Computed values

Calculations on In on Ti's site in amorphous SrTiO3 with HSE06 hybrid DFT (remark: this method missed its lab check; a learned potential made the glass; only 3 of 6 sites gave a value) yield a SD of vertical charge transition level from E_VBM across defect sites (q: -2 → -1) of 0.94 eV. With HSE06 hybrid DFT, we obtain for Be_Ta in non-crystalline Ta–O (28.6 at.% Ta and 71.4 at.% O) (remark: this method missed its lab check; a learned potential made the glass) a SD of vertical charge transition level from E_VBM across defect sites (q: -2 → -3) of 0.33 eV. With HSE06 hybrid DFT, we obtain for C_O in non-crystalline Al–Hf–O (25 at.% Al, 12.5 at.% Hf and 62.5 at.% O) (remark: this method missed its lab check; a learned potential made the glass; only 2 of 6 sites gave a value) a SD of vertical charge transition level from E_VBM across defect sites (q: 0 → -1) of 0.83 eV.